Calculated properties

| formula | space group | system | functional | result | measured |
|---|---|---|---|---|---|
| tetragonal Mg$_{14}$NiO$_{16}$V | P4/mmm | - | r2SCAN+U | compression modulus 171 GPa | - |
| tetragonal BiIrMnO$_6$ | P4$_2$nm | T/K = 600 | r2SCAN+U | median mean free path of heat carriers 5.2 nm; thermal-conductivity-weighted median phonon group velocity 2.3 km/s; median lifetime of the phonons responsible for heat conduction 2.4 ps | - |
| monoclinic GePd$_8$Pt$_2$ | C2/m | - | r2SCAN | Pd 4d orbital occupancy per atom 9.3; band center ε_4d − E$_F$ of occupied Pd states -2.72 eV; Pt 5d orbital occupancy per atom 9.0; band center ε_5d − E$_F$ of occupied Pt states -2.93 eV; Ge 4s orbital occupancy per atom 1.4; band center ε_4s − E$_F$ of occupied Ge states -9.21 eV | - |
| orthorhombic BiRhSr | Pnma | - | r2SCAN+rVV10 | absorptive part of the interband relative permittivity at 0.5 eV 70; absorptive part of the interband relative permittivity at 0.75 eV 41; absorptive part of the interband relative permittivity at 1 eV 25; absorptive part of the interband relative permittivity at 1.25 eV 15; absorptive part of the interband relative permittivity at 1.5 eV 9.2; absorptive part of the interband relative permittivity at 2 eV 7.7 | - |
| trigonal Ca$_6$LaN$_2$ | P-3m1 | - | vdW-DF-cx | mass density 2.56 g/cm³; E$_{compound}$ − E$_{competing}$ phases 36 meV/atom; N(E$_F$) 0.62 per eV per atom | - |
| triclinic I$_4$LiO$_{12}$Pd | P-1 | - | r2SCAN+rVV10 shifted to the HSE06 gap | zero-frequency electronic refractive index 2.21; high-frequency dielectric constant 4.89; refractive index at 589 nm 2.34; long-wavelength birefringence 0.190; birefringence Δn at 589 nm 0.222; photon energy at which the direct absorption coefficient reaches 1 μm⁻¹ 2.39 eV | - |
| C12H18CuN4O4 | P21 | - | r2SCAN+rVV10 | calculated minimum direct band gap 1.65 eV | - |
| GeO2 | I4/m | - | r2SCAN + spin-orbit coupling | r²SCAN bandgap including SOC 3.81 eV | GeO2 (rutile, P42/mnm): band gap 4.68 eV |